Simulation summary

Within r²SCAN, CaLa2Co4Ga2 in C2/m is found to have an elastic constant (C11) of 115 GPa, an elastic constant (C12) of 35.8 GPa, an elastic constant (C13) of 41.3 GPa, an elastic constant (C22) of 144 GPa, an elastic constant (C23) of 58.1 GPa and an elastic constant (C33) of 142 GPa.
Within revTPSS, thallium bismuth telluride (TlBiTe2) in R-3m is found to have a volume of 35 Å³ per atom.
Tin on the indium site (Sn_In) in InAl3N4 in Cm (equilibrated with the crystal's decomposition phases) was studied in r²SCAN with HSE06 band edges (remark: further charges may be stable), where its formation energy with Fermi level at valence band top (charge +1) equals -1.87 eV.
Within r²SCAN, Y3Sc3Zn2N2 in R-3m ((1+1) SL) is found to have a density of states within about 0.4 eV of the Fermi level of 0.723 states/eV per atom.
Within r²SCAN+U, MgMnTi2O6 in R3 is found to have an electron density of states mass of 20 m_e, an effective density of conduction states at 300 K of 2.2e+21 per cm³, a distance to the next conduction band of its spin of 0.01 eV, a hole mass of 6.3 m_e, a hole density of states mass of 6.9 m_e and an effective density of valence states at 300 K of 4.5e+20 per cm³.
Sc4Sb2PTe in P4/mmm was studied in GGA-PBEsol, where its volume equals 23 Å³ per atom.
CsBiSe2 in R-3m was studied in r²SCAN+rVV10, where its electron density of states mass equals 0.29 m_e, its effective density of conduction states at 300 K equals 3.9e+18 per cm³, its distance to the next conduction band equals 1.29 eV, its hole mass equals 1.0 m_e, its hole density of states mass equals 6.4 m_e and its effective density of valence states at 300 K equals 4e+20 per cm³.
Within r²SCAN, PrRuSn in Pnma is found to have a reflectance (450 nm) of 49 %, a reflectance (550 nm) of 47 %, a reflectance (633 nm) of 46 % and a reflectance (650 nm) of 47 %.
Na2LiAsSe4 in I-4 was studied in r²SCAN+rVV10 shifted to the HSE06 gap, where its refractive index at long wavelengths equals 2.33, its electronic permittivity equals 5.44, its refractive index at 589 nm equals 2.57, its birefringence at long wavelengths equals 0.097, its birefringence at 589 nm equals 0.140 and its onset of direct absorption at 1 per μm equals 2.19 eV.
Ag(C2H6N2S)(CN) in P-1 was studied in r²SCAN+rVV10, where its mean electron effective mass equals 2.20 electron masses.
Cs2KAu3As2 in R-3m was studied in r²SCAN+rVV10 shifted to the HSE06 gap, where its refractive index at 589 nm (across c) equals 3.53 and its refractive index at 589 nm (along c) equals 3.16.
Cobalt on the vanadium site (Co_V) in AlB2-type vanadium diboride in P6/mmm (1/8 substitution) was studied in GGA-PBEsol, where its substitution energy equals 2.8 eV.